First-principles data

Br<sub>4</sub>InK<sub>2</sub>Tl (P2/m) was studied in r2SCAN+rVV10, where its distance to the convex hull equals 33 meV per atom, its cohesive energy E<sub>c</sub> equals 2.98 eV/atom, its mass per unit volume equals 4.20 g/cm^3 and its SOC-corrected formation energy equals -1.355 eV/atom.
AgC<sub>3</sub>N<sub>2</sub>H<sub>6</sub>S (P-1) was studied in r2SCAN+rVV10, where its distance to the convex hull equals 168 meV per atom, its cohesive energy E<sub>c</sub> equals 4.16 eV/atom and its mass per unit volume equals 2.54 g/cm^3.
Within r2SCAN+rVV10, AlCsH<sub>8</sub>N<sub>4</sub> (P4/n) is found to have a distance to the convex hull of 0.0 meV per atom, a cohesive energy E<sub>c</sub> of 3.63 eV/atom and a mass per unit volume of 2.61 g/cm^3.
AcAlO<sub>6</sub>Te (P-31c) was studied in DFT (r2SCAN), where its distance to the convex hull equals 0.0 meV per atom, its cohesive energy E<sub>c</sub> equals 5.54 eV/atom, its mass per unit volume equals 6.50 g/cm^3 and its SOC-corrected formation energy equals -2.593 eV/atom.
Within r2SCAN+rVV10, RbLiPuCl6 (P-31c) is found to have a distance to the convex hull of 27 meV per atom, a cohesive energy E<sub>c</sub> of 3.75 eV/atom, a mass per unit volume of 3.30 g/cm^3 and a SOC-corrected formation energy of -2.201 eV/atom.
Within r2SCAN+rVV10, K6TeCl4 (Cmcm) is found to have a distance to the convex hull of 37 meV per atom, a cohesive energy E<sub>c</sub> of 3.16 eV/atom, a mass per unit volume of 2.26 g/cm^3 and a SOC-corrected formation energy of -1.955 eV/atom.
Bi<sub>3</sub>O<sub>5</sub> (P-1) was studied in DFT (r2SCAN), where its distance to the convex hull equals 64 meV per atom, its cohesive energy E<sub>c</sub> equals 3.79 eV/atom, its mass per unit volume equals 8.77 g/cm^3 and its SOC-corrected formation energy equals -0.985 eV/atom.
CCuNa<sub>3</sub>O<sub>7</sub>P (P2<sub>1</sub>/m) was studied in r2SCAN+U, where its distance to the convex hull equals 0.0 meV per atom and its mass per unit volume equals 3.21 g/cm^3.
Within DFT (r2SCAN), Cs3KAg2F9 (P-3m1) is found to have a distance to the convex hull of 21 meV per atom, a cohesive energy E<sub>c</sub> of 3.36 eV/atom and a mass per unit volume of 4.90 g/cm^3.
CrPa(PO4)2 (C2/m) was studied in r2SCAN+U, where its distance to the convex hull equals 83 meV per atom, its mass per unit volume equals 5.30 g/cm^3 and its SOC-corrected formation energy equals -2.758 eV/atom.
C<sub>9</sub>H<sub>12</sub>BrN<sub>3</sub>O<sub>4</sub>S (P-1) was studied in r2SCAN+rVV10, where its distance to the convex hull equals 321 meV per atom, its cohesive energy E<sub>c</sub> equals 4.52 eV/atom and its mass per unit volume equals 1.91 g/cm^3.
Within r2SCAN+rVV10, BiCs<sub>3</sub>Sc<sub>2</sub>Te<sub>6</sub> (C2/m) is found to have a distance to the convex hull of 5 meV per atom, a cohesive energy E<sub>c</sub> of 3.59 eV/atom, a mass per unit volume of 5.45 g/cm^3 and a SOC-corrected formation energy of -1.205 eV/atom.